Simulation summary

At the HSE06 hybrid DFT level, Si-site Ge paired with Si-site Be (Ge_Si–Be_Si) in 4H-SiC in P6_3mc, #186 (remark: another spin is within 0.1 eV) shows a net spin moment at charge 0 of 0 μ_B. At the HSE06+D3 level, NaAlGe in P4/nmm shows a characteristic Debye temperature Θ of 356 K. According to BLYP, the Ga2Zn2Ag7 (010) surface in Imm2, #44 (film 5.9 angstroms in thickness) has a workfunction of 3.82 eV. At the r2SCAN meta-GGA level, Ni9Mn2Sb in P4/mmm, #123 shows a Mn-projected spin moment magnitude from a calculation with spin-orbit coupling of 3.56 μ_B and a net spin moment with SOC of 11.99 μB per formula unit. According to r2SCAN+rVV10, a neutral vacant Sb site (Va_Sb) in YSb3Te6 in P2_1/m, #11 (in the antimony-rich limit) has an E_f of 0.56 eV. At the PET-OMAD-S (machine-learned potential) level, ZnRhMg in I4mm, #107 shows a bulk modulus K of 98 GPa. At the r2SCAN meta-GGA level, Mg7Zr in P-6m2 shows a shortest Mg–Zr bond length of 3.12 Å and a shortest Mg–Mg bond length of 3.14 Å. According to r2SCAN+U, PaCrSi2O8 in I-4m2, #119 has an E(VB) − E(VB−1) in the spin channel of the valence-band maximum of 0.00 eV.